Calculated properties

formula; space group; functional; result
NaHF₂; I4/mcm, No. 140; HSE06; "conventional cell volume 159.2 Å³; number of atoms in the cell 16; volume per atom 9.950 Å³"
La-Mg-Ag-Sn compound LaMg₂Ag₂Sn₂; R3̄m, No. 166; r²SCAN; "conventional cell volume (hexagonal axes, Z = 3) 487.8 Å³; volume per atom 23.23 Å³"